Crystal	Symmetry	Method	Result
Hf5NbC6	C2/m	MACE-MPA-0 (machine-learned potential)	unit cell volume 296.4 Å³; number of atoms in the cell 24
Mg3AlP3	P2_1/c	r2SCAN	conventional cell volume 605.1 Å³; number of atoms in the cell 28
LaAuOF2	Pnma	r2SCAN	unit-cell volume 394.4 Å³; number of atoms in the cell 20; volume per atom 19.72 Å³
Y3Pd2CuAl3	P-62m	r2SCAN	unit cell volume 175.5 Å³; number of atoms in the cell 9; volume per atom 19.50 Å³
Li2Mn(OH)6	P31c	r2SCAN+rVV10	volume of the conventional unit cell (Z = 2) 207.9 Å³
YWN3	Pmc2_1	PET-MAD-S 1.6 (machine-learned potential)	unit cell volume (Z = 2) 128.3 Å³
ZrSe5	Cmcm	rev-vdW-DF2	unit cell volume 629.2 Å³; number of formula units Z 4
KYP2O6	P-31c	r2SCAN	unit cell volume 300.4 Å³; number of formula units Z 2
Nb5Se8	C2/m	r2SCAN+rVV10	unit cell volume 540.5 Å³; number of atoms in the cell 26
Sc2SnSe4	R-3m	r2SCAN+rVV10	unit cell volume (hexagonal axes, 21 atoms) 527.1 Å³
face-centered cubic Al	-	EAM (force field)	unit cell volume 66.44 Å³; number of atoms in the cell 4
KLiTa2O6	R3	PBE	unit cell volume (hexagonal axes) 387.0 Å³; number of formula units Z 3; volume per atom 12.90 Å³
In3GaP3As	Pm	PBEsol	unit cell volume 197.0 Å³; number of formula units Z 1; volume per atom 24.62 Å³
NaV3O7	P1	HSE06	cell volume V (Z = 1) 139.5 Å³
ZrReSn2S8	C2/m	r2SCAN+D3(BJ)-ATM+SOC	volume of the unit cell 543.7 Å³; number of atoms in the cell 24
CuPt-ordered In2PAs	R3m	PBE+D4	unit-cell volume (hexagonal axes, 12 atoms) 327.1 Å³
FeCo3Ni2	Cmmm	EAM (force field)	cell volume V (Z = 2) 133.6 Å³
Zr6Zn2P	P-62m	r2SCAN+D3(BJ)	volume of the conventional unit cell (Z = 1) 175.5 Å³
K4BiVCl12	R-3m	PBEsol	unit cell volume (hexagonal axes) 1471 Å³; number of atoms in the cell 54
Sb3AsO2S4	P1	r2SCAN+D4	volume of the conventional unit cell (20 atoms) 422.4 Å³
Mg3ScTi15N20	R3m	r2SCAN	unit-cell volume (hexagonal axes) 1136 Å³; number of formula units Z 3; volume per atom 9.710 Å³
Sr4BaS5	I4/mmm	r2SCANh	unit-cell volume 574.7 Å³; number of atoms in the cell 20
InCuFe2Te4	I-42m	PBEsol	cell volume V 435.0 Å³; number of formula units Z 2; volume per atom 27.19 Å³
Ir2AgZn4	Cmmm	SevenNet-l3i5 (machine-learned potential)	unit cell volume 223.4 Å³; number of formula units Z 2
Hf6CuC4	Cmcm	r2SCAN	volume of the unit cell 629.2 Å³; number of formula units Z 4
MnP-type PdSi	Pnma	PBEsol	unit-cell volume (Z = 4) 116.7 Å³; volume per atom 14.59 Å³
ScWCr	Imma	r2SCAN	unit cell volume 208.4 Å³; number of formula units Z 4; volume per atom 17.37 Å³
SrCaAg2AsP	P-3m1	PBEsol	cell volume V 265.3 Å³; number of formula units Z 2
KNa3Ag2As2	Pm	r2SCAN	cell volume V 197.4 Å³; number of formula units Z 1
LaSb2	Cmce	PET-OMat-S (machine-learned potential)	unit cell volume 742.0 Å³; number of atoms in the cell 24; volume per atom 30.92 Å³
Co2BeSi	Fm-3m	r2SCAN	volume of the unit cell 150.2 Å³; number of formula units Z 4; volume per atom 9.390 Å³
MnP2O6	C2	PBE	unit cell volume (18 atoms) 264.2 Å³